DFT results

r2SCAN run on Ba2 Mn1 Nb1 S6 (R-3m) finished: unit-cell volume (hexagonal axes, 60 atoms) = 1391 Å³
r2SCAN run on Cs2 F7 K1 Mg2 (I4/mmm) finished: unit-cell volume (24 atoms) = 382.6 Å³
r²SCAN+rVV10 run on F8 O16 Sb2 Te5 (P-1) finished: unit-cell volume = 370.4 Å³, number of atoms in the cell = 31
LDA run on Au1 La1 Pd1 Rh1 (Pmmm) finished: unit-cell volume = 71.55 Å³, number of formula units Z = 1
PBEsol run on Au1 Pd5 Sn4 (Immm) finished: unit-cell volume (Z = 2) = 376.0 Å³
revTPSS run on Al2 Cu1 Ni1 (R3m) finished: unit-cell volume (hexagonal axes, 12 atoms) = 151.6 Å³, volume per atom = 12.63 Å³
r²SCAN+U run on ZnMnO2 (I-42d) finished: unit-cell volume (16 atoms) = 200.2 Å³
PET-MAD-S 1.6 (machine-learned potential) run on Nb2 S5 (Cmmm) finished: unit-cell volume = 348.3 Å³, number of atoms in the cell = 14
PET-OMat-S (machine-learned potential) run on Ag4 Bi1 Cs4 Sb3 Tl4 (R3m) finished: unit-cell volume (hexagonal axes, 48 atoms) = 1836 Å³, volume per atom = 38.24 Å³
r²SCAN+rVV10 run on B1 S3 Sc4 (Cmmm) finished: unit-cell volume = 272.4 Å³, number of formula units Z = 2
r2SCAN run on B5 Hf2 Pb1 Zr1 (Cmmm) finished: unit-cell volume = 465.5 Å³, number of atoms in the cell = 36
LDA run on Ga2 N3 Y1 (P2_1/m) finished: unit-cell volume (12 atoms) = 149.1 Å³, volume per atom = 12.42 Å³
r2SCAN run on Heusler Cu2TiIn finished: unit-cell volume = 238.1 Å³, number of atoms in the cell = 16
r2SCAN run on Ag1 Hf1 Zn14 (Amm2) finished: unit-cell volume (Z = 2) = 485.1 Å³
PET-OMat-S (machine-learned potential) run on Ag3 Ni1 (Pm-3m) finished: unit-cell volume (Z = 1) = 63.84 Å³
PBE run on Al1 Ga1 N8 Y6 (C2/m) finished: unit-cell volume = 426.7 Å³, number of formula units Z = 2
r2SCAN run on Pt1 Tl1 Y2 (P4/mmm) finished: unit-cell volume (Z = 1) = 96.80 Å³
r2SCAN run on Br2 Cl3 I1 K2 S1 (Fmm2) finished: unit-cell volume (Z = 4) = 1086 Å³, volume per atom = 30.16 Å³
AM05+U run on alpha-quartz silicon dioxide finished: unit-cell volume = 119.8 Å³, number of formula units Z = 3
PET-OMAD-S+D3(BJ) (machine-learned potential) run on Al1 Ga3 N4 (P3m1) finished: unit-cell volume (8 atoms) = 87.71 Å³
r²SCAN+rVV10 run on B1 C1 F4 N1 O3 (P2_1/m) finished: unit-cell volume (Z = 2) = 237.6 Å³
r2SCAN run on C2 Sc2 V1 (C2/c) finished: unit-cell volume = 271.5 Å³, number of formula units Z = 4
r²SCAN+U run on manganese trifluoride (C2/c) finished: unit-cell volume = 201.9 Å³, number of atoms in the cell = 16
r2SCAN run on Rb1 Rh5 S8 (C2/m) finished: unit-cell volume = 528.4 Å³, number of formula units Z = 2, volume per atom = 18.87 Å³
MACE-MPA-0 (machine-learned potential) run on Cs2 I6 In1 Lu1 (P4/mmm) finished: unit-cell volume = 495.1 Å³, number of formula units Z = 1
r2SCAN run on barium antimonate (P-31m) finished: unit-cell volume = 142.8 Å³, number of formula units Z = 1, volume per atom = 15.87 Å³
r²SCAN+D3(BJ)-ATM run on C5H4N2O2 (P21/m) finished: unit-cell volume (26 atoms) = 250.0 Å³, volume per atom = 9.617 Å³
SevenNet-0 (machine-learned potential) run on zirconium orthosilicate (F-43m) finished: unit-cell volume (24 atoms) = 575.8 Å³, volume per atom = 23.99 Å³
HSEsol run on CdAlSiN3 (Cc) finished: unit-cell volume = 266.4 Å³, number of formula units Z = 4
r2SCAN run on Ag1 Cu2 Mg1 (R-3) finished: unit-cell volume (hexagonal axes) = 2157 Å³, number of atoms in the cell = 144
r2SCAN run on Au1 Cu4 Li5 (Cmmm) finished: unit-cell volume (Z = 2) = 266.5 Å³, volume per atom = 13.33 Å³
PBE run on Ta4WNi2Os (Pmma) finished: unit-cell volume = 248.8 Å³, number of atoms in the cell = 16